First-principles data

## La2IrNi (R3m, no. 160)
vdW-DF2 results
unit cell volume (hexagonal axes): 360.6 Å³
number of atoms in the cell: 12

## ordered In0.5Ga0.375Al0.125N (Pm, no. 6)
PET-OMAD-S (machine-learned potential) results
volume of the unit cell (16 atoms): 211.2 Å³

## ScCo3P2 (P6/mmm, no. 191)
PET-OMat-S (machine-learned potential) results
volume of the unit cell (6 atoms): 74.92 Å³

## NiTeCl (P4_2/mmc, no. 131)
r²SCAN results
volume of the conventional unit cell: 273.0 Å³
number of atoms in the cell: 12

## La4AsO2 (I4/mmm, no. 139)
r²SCAN+rVV10 results
unit-cell volume (Z = 4): 650.4 Å³

## WVS2Te2 (P-6m2, no. 187)
rev-vdW-DF2 results
cell volume (Z = 1): 126.2 Å³

## Sm4Cd2PdPtO12 (P-1, no. 2)
r²SCAN results
volume of the conventional unit cell: 258.4 Å³
number of formula units Z: 1

## Hf5Tl2Te2 (I4/mmm, no. 139)
r²SCAN+rVV10 results
unit cell volume: 442.4 Å³
number of formula units Z: 2

## HfNi2Si2 (I4/mmm)
r²SCAN results
cell volume V (10 atoms): 133.5 Å³

## NiClF3 (P1, no. 1)
r²SCAN+U+rVV10 results
cell volume V: 159.6 Å³
number of atoms in the cell: 10

## Ge2AsTe6 (C2/c)
r²SCAN+rVV10 results
unit-cell volume (36 atoms): 1023 Å³

## BaNb(PO4)2 (C2/m)
r²SCAN results
cell volume: 351.4 Å³
number of formula units Z: 2
volume per atom: 14.64 Å³